DFT results

formula	symmetry	theory	result
EuRh$_3$B$_2$	P6/mmm, no. 191	r²SCAN	EFG tensor eigenvalue V$_{zz}$ for B 0.15 ×10²¹ V/m²; quadrupole asymmetry parameter for boron 0.00; magnitude of e²qQ/h at the B site 0.146 MHz; max. NQR freq. (B) 0.073 MHz
NaGaTe2 (sodium gallium telluride)	I4/mcm, #140	r²SCAN+rVV10	EFG tensor eigenvalue V$_{zz}$ for Na 0.28 ×10²¹ V/m²; quadrupole asymmetry parameter for sodium 0.00; magnitude of e²qQ/h at the Na site 0.714 MHz; max. NQR freq. (Na) 0.357 MHz; EFG tensor eigenvalue V$_{zz}$ for Ga -0.83 ×10²¹ V/m²; quadrupole asymmetry parameter for gallium 0.00
Pb$_3$Zn$_3$WO$_6$(PO$_4$)$_2$	P321, no. 150	r²SCAN	EFG tensor eigenvalue V$_{zz}$ for W -0.56 ×10²¹ V/m²; quadrupole asymmetry parameter for tungsten 0.00; EFG tensor eigenvalue V$_{zz}$ for P -1.86 ×10²¹ V/m²; quadrupole asymmetry parameter for phosphorus 0.00
C6H10NNaO9S	P-1	r²SCAN+rVV10	EFG tensor eigenvalue V$_{zz}$ for Na 0.53 ×10²¹ V/m²; quadrupole asymmetry parameter for sodium 0.81; magnitude of e²qQ/h at the Na site 1.33 MHz; max. NQR freq. (Na) 0.735 MHz; EFG tensor eigenvalue V$_{zz}$ for N -2.17 ×10²¹ V/m²; quadrupole asymmetry parameter for nitrogen 0.36
Ba2AgAu6Bi	C2/m	r²SCAN	EFG tensor eigenvalue V$_{zz}$ for Ba -1.30 ×10²¹ V/m²; magnitude of e²qQ/h at the Ba site 7.44 MHz; max. NQR freq. (Ba) 3.73 MHz; EFG tensor eigenvalue V$_{zz}$ for Ag -13.5 ×10²¹ V/m²; quadrupole asymmetry parameter for silver 0.26
ZrZnSi	Pnma	r²SCAN	EFG tensor eigenvalue V$_{zz}$ for Zr -3.39 ×10²¹ V/m²; quadrupole asymmetry parameter for zirconium 0.19; magnitude of e²qQ/h at the Zr site 14.4 MHz; max. NQR freq. (Zr) 4.29 MHz; EFG tensor eigenvalue V$_{zz}$ for Zn 2.80 ×10²¹ V/m²; quadrupole asymmetry parameter for zinc 0.30
La$_2$PdCuAs$_2$O$_2$	P$\bar{4}$m2, no. 115	r²SCAN	EFG tensor eigenvalue V$_{zz}$ for La 9.20 ×10²¹ V/m²; quadrupole asymmetry parameter for lanthanum 0.00; magnitude of e²qQ/h at the La site 45.8 MHz; max. NQR freq. (La) 9.82 MHz; EFG tensor eigenvalue V$_{zz}$ for Cu 1.13 ×10²¹ V/m²; quadrupole asymmetry parameter for copper 0.00
ThPu$_2$N$_4$	Cmcm, no. 63	r²SCAN	EFG tensor eigenvalue V$_{zz}$ for Th -36.4 ×10²¹ V/m²; quadrupole asymmetry parameter for thorium 0.39; magnitude of e²qQ/h at the Th site 2735 MHz; max. NQR freq. (Th) 797 MHz
SrMg$_5$Pt$_2$	Immm, no. 71	r²SCAN	EFG tensor eigenvalue V$_{zz}$ for Sr 7.74 ×10²¹ V/m²; quadrupole asymmetry parameter for strontium 0.11; magnitude of e²qQ/h at the Sr site 57.1 MHz; max. NQR freq. (Sr) 9.50 MHz
MgPdIn$_4$	I4/mcm, no. 140	r²SCAN	EFG tensor eigenvalue V$_{zz}$ for Mg -1.91 ×10²¹ V/m²; quadrupole asymmetry parameter for magnesium 0.00; magnitude of e²qQ/h at the Mg site 9.19 MHz; max. NQR freq. (Mg) 2.76 MHz; EFG tensor eigenvalue V$_{zz}$ for Pd 1.30 ×10²¹ V/m²; quadrupole asymmetry parameter for palladium 0.00
LaYCu	I4mm, no. 107	r²SCAN	EFG tensor eigenvalue V$_{zz}$ for Cu -0.21 ×10²¹ V/m²; quadrupole asymmetry parameter for copper 0.00; magnitude of e²qQ/h at the Cu site 1.12 MHz; max. NQR freq. (Cu) 0.558 MHz
BaVSi2O7	I4/m	r²SCAN+U	EFG tensor eigenvalue V$_{zz}$ for Ba 1.15 ×10²¹ V/m²; quadrupole asymmetry parameter for barium 0.00; magnitude of e²qQ/h at the Ba site 6.59 MHz; max. NQR freq. (Ba) 3.29 MHz; EFG tensor eigenvalue V$_{zz}$ for V 10.9 ×10²¹ V/m²; quadrupole asymmetry parameter for vanadium 0.00
Sr$_6$TeSe$_3$S$_2$	C2/m, no. 12	r²SCAN+rVV10	EFG tensor eigenvalue V$_{zz}$ for Te 2.92 ×10²¹ V/m²; quadrupole asymmetry parameter for tellurium 0.42; EFG tensor eigenvalue V$_{zz}$ for S -0.38 ×10²¹ V/m²; quadrupole asymmetry parameter for sulfur 0.83; magnitude of e²qQ/h at the S site 0.646 MHz; max. NQR freq. (S) 0.358 MHz
KTlNiF$_6$	P$\bar{3}$1c, no. 163	r²SCAN+U	EFG tensor eigenvalue V$_{zz}$ for K -0.88 ×10²¹ V/m²; quadrupole asymmetry parameter for potassium 0.00; magnitude of e²qQ/h at the K site 1.29 MHz; max. NQR freq. (K) 0.644 MHz; EFG tensor eigenvalue V$_{zz}$ for Tl 12.1 ×10²¹ V/m²; quadrupole asymmetry parameter for thallium 0.00
MnIrPtAl	I-4m2	r²SCAN	EFG tensor eigenvalue V$_{zz}$ for Mn -1.38 ×10²¹ V/m²; quadrupole asymmetry parameter for manganese 0.00; magnitude of e²qQ/h at the Mn site 11.0 MHz; max. NQR freq. (Mn) 3.31 MHz; EFG tensor eigenvalue V$_{zz}$ for Al -0.17 ×10²¹ V/m²; quadrupole asymmetry parameter for aluminum 0.00
Ti$_4$C$_2$AsS	P$\bar{6}$m2, no. 187	r²SCAN	EFG tensor eigenvalue V$_{zz}$ for C 0.28 ×10²¹ V/m²; quadrupole asymmetry parameter for carbon 0.00; EFG tensor eigenvalue V$_{zz}$ for As -9.50 ×10²¹ V/m²; quadrupole asymmetry parameter for arsenic 0.00; magnitude of e²qQ/h at the As site 71.5 MHz; max. NQR freq. (As) 35.7 MHz
Cd3Bi2Br2	P-1	r²SCAN+rVV10	EFG tensor eigenvalue V$_{zz}$ for Bi 41.8 ×10²¹ V/m²; quadrupole asymmetry parameter for bismuth 0.95; magnitude of e²qQ/h at the Bi site 427 MHz; max. NQR freq. (Bi) 65.7 MHz; EFG tensor eigenvalue V$_{zz}$ for Br -19.2 ×10²¹ V/m²; quadrupole asymmetry parameter for bromine 0.43
C$_{14}$H$_{19}$BO$_4$	P2$_1$, no. 4	r²SCAN+rVV10	EFG tensor eigenvalue V$_{zz}$ for B 2.94 ×10²¹ V/m²; quadrupole asymmetry parameter for boron 0.49; magnitude of e²qQ/h at the B site 2.89 MHz; max. NQR freq. (B) 1.50 MHz
LaMg$_2$SnN	P4/mmm, no. 123	r²SCAN	EFG tensor eigenvalue V$_{zz}$ for La -23.7 ×10²¹ V/m²; quadrupole asymmetry parameter for lanthanum 0.00; magnitude of e²qQ/h at the La site 118 MHz; max. NQR freq. (La) 25.3 MHz; EFG tensor eigenvalue V$_{zz}$ for Mg -2.66 ×10²¹ V/m²; quadrupole asymmetry parameter for magnesium 0.37
Sr$_3$Mg$_2$Sn$_4$	C2/m, no. 12	r²SCAN	EFG tensor eigenvalue V$_{zz}$ for Mg 0.50 ×10²¹ V/m²; quadrupole asymmetry parameter for magnesium 0.62; magnitude of e²qQ/h at the Mg site 2.38 MHz; max. NQR freq. (Mg) 0.672 MHz
YMg$_{11}$Pd	C2/m, no. 12	r²SCAN	EFG tensor eigenvalue V$_{zz}$ for Y -0.63 ×10²¹ V/m²; quadrupole asymmetry parameter for yttrium 0.59; EFG tensor eigenvalue V$_{zz}$ for Pd -2.21 ×10²¹ V/m²; quadrupole asymmetry parameter for palladium 0.23; magnitude of e²qQ/h at the Pd site 35.2 MHz; max. NQR freq. (Pd) 10.4 MHz
RaThP2	R-3m	r²SCAN+rVV10	EFG tensor eigenvalue V$_{zz}$ for P 0.69 ×10²¹ V/m²; quadrupole asymmetry parameter for phosphorus 0.00
Yb$_4$Rh$_7$Ge$_6$	Im$\bar{3}$m, no. 229	r²SCAN	EFG tensor eigenvalue V$_{zz}$ for Ge 4.17 ×10²¹ V/m²; quadrupole asymmetry parameter for germanium 0.04; magnitude of e²qQ/h at the Ge site 19.8 MHz; max. NQR freq. (Ge) 3.29 MHz
Nb2AuB2	Cmmm	r²SCAN	EFG tensor eigenvalue V$_{zz}$ for Nb -5.05 ×10²¹ V/m²; quadrupole asymmetry parameter for niobium 0.91; magnitude of e²qQ/h at the Nb site 39.1 MHz; max. NQR freq. (Nb) 6.06 MHz
Cs$_6$BaI$_8$	R$\bar{3}$, no. 148	r²SCAN+rVV10	EFG tensor eigenvalue V$_{zz}$ for Cs 2.20 ×10²¹ V/m²; quadrupole asymmetry parameter for cesium 0.95; magnitude of e²qQ/h at the Cs site 0.183 MHz; max. NQR freq. (Cs) 0.035 MHz; EFG tensor eigenvalue V$_{zz}$ for Ba 0.60 ×10²¹ V/m²; quadrupole asymmetry parameter for barium 0.00
NaNpTe$_2$O$_8$	P$\bar{1}$, no. 2	r²SCAN	EFG tensor eigenvalue V$_{zz}$ for Te -49.9 ×10²¹ V/m²; quadrupole asymmetry parameter for tellurium 0.49
YSn$_2$Se$_4$	Cmcm, no. 63	r²SCAN+rVV10	EFG tensor eigenvalue V$_{zz}$ for Y 7.79 ×10²¹ V/m²; quadrupole asymmetry parameter for yttrium 0.70; EFG tensor eigenvalue V$_{zz}$ for Sn -4.48 ×10²¹ V/m²; quadrupole asymmetry parameter for tin 0.12
CaMg$_{11}$Zn	C2/m, no. 12	r²SCAN	EFG tensor eigenvalue V$_{zz}$ for Ca 0.56 ×10²¹ V/m²; quadrupole asymmetry parameter for calcium 0.63; magnitude of e²qQ/h at the Ca site 0.551 MHz; max. NQR freq. (Ca) 0.113 MHz; EFG tensor eigenvalue V$_{zz}$ for Zn -1.45 ×10²¹ V/m²; quadrupole asymmetry parameter for zinc 0.05
Ta$_3$FeRu$_4$	Pmmm, no. 47	r²SCAN	EFG tensor eigenvalue V$_{zz}$ for Fe 5.92 ×10²¹ V/m²; quadrupole asymmetry parameter for iron 0.74
NbF5	Pnma	r²SCAN+rVV10	EFG tensor eigenvalue V$_{zz}$ for Nb -10.7 ×10²¹ V/m²; quadrupole asymmetry parameter for niobium 0.26; magnitude of e²qQ/h at the Nb site 82.5 MHz; max. NQR freq. (Nb) 13.7 MHz
Zr3Fe2Ir	P4/mmm	r²SCAN	EFG tensor eigenvalue V$_{zz}$ for Fe 1.10 ×10²¹ V/m²; quadrupole asymmetry parameter for iron 0.00
ZrPd$_8$In$_2$	C2/m, no. 12	r²SCAN	EFG tensor eigenvalue V$_{zz}$ for Zr 0.67 ×10²¹ V/m²; quadrupole asymmetry parameter for zirconium 0.01; magnitude of e²qQ/h at the Zr site 2.84 MHz; max. NQR freq. (Zr) 0.852 MHz; EFG tensor eigenvalue V$_{zz}$ for In -4.85 ×10²¹ V/m²; quadrupole asymmetry parameter for indium 0.34